According to PET-OMAD-S (machine-learned potential), RuCdPSb in #160 has a unit cell volume (hexagonal axes) of 269.1 Å³, a number of formula units Z of 3 and a volume per atom of 22.42 Å³.

At the rev-vdW-DF2 level, Ti2Hf2O in #123 shows a unit cell volume (5 atoms) of 79.90 Å³.

At the DFT-PBEsol level, Ta4ZrC5 in #12 shows a unit cell volume (20 atoms) of 224.8 Å³.

According to PET-OMat-S (machine-learned potential), V6GeSi in #200 has a unit cell volume of 106.2 Å³, a number of formula units Z of 1 and a volume per atom of 13.27 Å³.

At the DFT-r2SCAN level, AuMgBa in #189 shows a unit cell volume (9 atoms) of 266.4 Å³.

According to DFT-PBEsol, LiTa2Ru3 in P4/mmm has a unit cell volume of 86.52 Å³ and a number of atoms in the cell of 6.

At the DFT-PBE level, SrZrO3 (strontium zirconate) in #127 shows a unit cell volume of 142.3 Å³ and a number of formula units Z of 2.

At the DFT-PBEsol level, Ni3CoSiGe3 in #6 shows a unit cell volume (Z = 1) of 101.4 Å³.

At the DFT (LDA) level, SnSSe in #156 shows a unit cell volume (12 atoms) of 279.0 Å³.

At the PET-OMat-S (machine-learned potential) level, Ca2CdZnO4 in I-42m (remark: doubtful: it relaxed to a cell whose proportions differ from the given one's by over 8%) shows a unit cell volume of 257.7 Å³, a number of atoms in the cell of 16 and a volume per atom of 16.11 Å³.

At the optB86b-vdW level, KNa2AsO4 in I-42m shows a unit cell volume of 241.1 Å³ and a number of atoms in the cell of 16.

According to rVV10, Mo2TiS5Se in Cm has a unit cell volume (Z = 2) of 349.3 Å³.

At the DFT-r2SCAN level, Pr14C14Cl9 in #7 shows a unit cell volume (74 atoms) of 1533 Å³ and a volume per atom of 20.71 Å³.

According to DFT-r2SCAN, GaIn2Y5 in #55 has a unit cell volume (16 atoms) of 441.9 Å³.

According to DFT-r2SCAN, Sr4RhTaO8 in Cmmm has a unit cell volume (28 atoms) of 394.0 Å³ and a volume per atom of 14.07 Å³.

According to r2SCAN+rVV10, RhBa2H4 in #139 has a unit cell volume of 225.3 Å³, a number of formula units Z of 2 and a volume per atom of 16.09 Å³.

According to PET-OMAD-S (machine-learned potential), SnPbSSe in #160 has a unit cell volume (hexagonal axes, Z = 3) of 311.9 Å³.

At the DFT-r2SCAN level, Al5Se8 in F-43m shows a unit cell volume of 1140 Å³ and a number of atoms in the cell of 52.

At the r2SCAN+rVV10 level, ScSeS in #63 shows a unit cell volume of 261.8 Å³, a number of atoms in the cell of 12 and a volume per atom of 21.82 Å³.

At the DFT-r2SCAN level, AlPtYb in #62 shows a unit cell volume (12 atoms) of 232.1 Å³.

According to LDA+U, CaF2 (calcium fluoride) in #225 has a unit cell volume of 152.0 Å³ and a number of atoms in the cell of 12.

At the DFT (LDA) level, SnZr2S2Se4 in #156 shows a unit cell volume of 207.8 Å³ and a number of formula units Z of 1.

According to DFT-PBEsol, Bi2CaO4 in #12 has a unit cell volume of 239.6 Å³, a number of formula units Z of 2 and a volume per atom of 17.11 Å³.

At the DFT-r2SCAN level, In4GaSb5 in R-3m shows a unit cell volume (hexagonal axes) of 818.5 Å³, a number of atoms in the cell of 30 and a volume per atom of 27.28 Å³.